First-principles data

Calculations on tetragonal Ba3FeO5 in I4/mcm, #140 with DFT (PBE) yield a unit cell volume of 633.2 Å³, a number of atoms in the cell of 36 and a volume per atom of 17.59 Å³.
With DFT-LDA, we obtain for hexagonal close-packed Ni a unit cell volume (2 atoms) of 20.20 Å³ and a volume per atom of 10.10 Å³.
Calculations on tetragonal TiHg in P4/nmm, #129 with DFT (PBEsol) yield a unit cell volume of 73.69 Å³ and a number of atoms in the cell of 4.
With DFT (PBEsol), we obtain for AlAsO4 in F-43m a unit cell volume (24 atoms) of 491.7 Å³.
Calculations on monoclinic ordered W0.5Mo0.5Si2 in C2/m, #12 with MACE-MPA-0 (machine-learned potential) yield a unit cell volume of 162.4 Å³ and a number of atoms in the cell of 12.
With r2SCAN+rVV10, we obtain for triclinic ZnSnWSe5 in P1, #1 a unit cell volume of 1516 Å³ and a number of atoms in the cell of 64.
With r2SCAN meta-GGA, we obtain for monoclinic V3Te4 in C2/m, #12 a unit cell volume (14 atoms) of 343.3 Å³.
Calculations on monoclinic TeSe2 in C2, #5 with r2SCAN+rVV10 yield a unit cell volume of 172.9 Å³ and a number of atoms in the cell of 6.
Calculations on tetragonal Sn3Si7 in I-4m2, #119 with PET-OMat-S (machine-learned potential) yield a unit cell volume of 489.5 Å³ and a number of formula units Z of 2.
Calculations on CsCa2InCl6 in R3 with r2SCAN meta-GGA yield a unit cell volume (hexagonal axes, Z = 3) of 933.5 Å³ and a volume per atom of 31.12 Å³.
With r2SCAN+SOC, we obtain for orthorhombic Hf2TaSn in Cmcm, #63 a unit cell volume (16 atoms) of 326.2 Å³.
With OFR2, we obtain for monoclinic Mg2NbPb in C2/m, #12 a unit cell volume (8 atoms) of 159.3 Å³.
With r2SCAN meta-GGA, we obtain for Ag2CdO4 in I41/amd a unit cell volume (28 atoms) of 402.9 Å³.
Calculations on hexagonal LaPtSi in P6_3/mmc, #194 with DFT (PBE) yield a unit cell volume (Z = 2) of 135.1 Å³.
Calculations on trigonal Pb2Bi2Se5 in P-3m1, #164 with r2SCAN+rVV10 yield a unit cell volume (Z = 1) of 260.6 Å³.
With DFT-LDA, we obtain for orthorhombic CsHSe in Ama2, #40 a unit cell volume of 344.9 Å³ and a number of formula units Z of 4.
Calculations on Ba2HfPbO6 in P4/mmm with DFT (PBEsol) yield a unit cell volume (10 atoms) of 149.9 Å³.
Calculations on zinc-blende SiGe in F-43m with DFT (PBE) yield a unit cell volume of 175.7 Å³ and a number of atoms in the cell of 8.
With r2SCAN meta-GGA, we obtain for triclinic RbHSO3 in P-1, #2 a unit cell volume of 178.3 Å³ and a number of atoms in the cell of 12.
Calculations on rhombohedral Lu2Fe3Co in R-3m, #166 with r2SCAN meta-GGA yield a unit cell volume (hexagonal axes, 18 atoms) of 278.1 Å³.
Calculations on orthorhombic Zr3Pd in Cmcm, #63 with r2SCAN meta-GGA yield a unit cell volume (Z = 4) of 338.9 Å³.
Calculations on tetragonal Ga2InP3 in I-4m2, #119 with GFN1-xTB (tight binding) yield a unit cell volume of 281.0 Å³ and a number of formula units Z of 2.
Calculations on RaSrI4 in Pmn21 with HSEsol yield a unit cell volume (12 atoms) of 495.4 Å³.
With r2SCAN meta-GGA, we obtain for orthorhombic K3WS4 in Pnma, #62 a unit cell volume of 926.1 Å³ and a number of atoms in the cell of 32.
With r2SCAN meta-GGA, we obtain for rhombohedral La2RuZn16 in R3m, #160 a unit cell volume (hexagonal axes, 57 atoms) of 925.7 Å³.
Calculations on orthorhombic MgCuF4 in Cmmm, #65 with DFT (PBE) yield a unit cell volume of 138.8 Å³ and a number of atoms in the cell of 12.
With r2SCAN meta-GGA, we obtain for trigonal CaPd6Bi2 in P-3m1, #164 a unit cell volume (9 atoms) of 169.9 Å³.
Calculations on LaRhGa4SiGe in P4mm with HSE06 hybrid DFT yield a unit cell volume (8 atoms) of 149.0 Å³.
With r2SCAN+rVV10, we obtain for MgFeF6 in R-3 a unit cell volume (hexagonal axes, 24 atoms) of 276.1 Å³.
Calculations on monoclinic FeCu3Sb4Te4 in Pm, #6 with HISS (remark: not the ground state) yield a unit cell volume of 346.2 Å³, a number of atoms in the cell of 12 and a volume per atom of 28.85 Å³.
With bond-order (force field), we obtain for Cd2TeSe in P-4m2 a unit cell volume (4 atoms) of 122.5 Å³ and a volume per atom of 30.63 Å³.
With DFT (PBEsol), we obtain for hexagonal Y4AsPSe3 in P-6m2, #187 a unit cell volume (Z = 1) of 237.9 Å³.